Calculations on Tl2HgZn2I6 [No. 2] with r²SCAN+rVV10 yield a nearest neighbours (Zn–I) of 2.55 Å and a nearest neighbours (Tl–Hg) of 3.19 Å.
With r2SCAN, we obtain for BaAgScS3 [Pnma] a nearest neighbours (Ag–S) of 2.50 Å, a nearest neighbours (Sc–S) of 2.55 Å and a nearest neighbours (Ba–S) of 3.13 Å.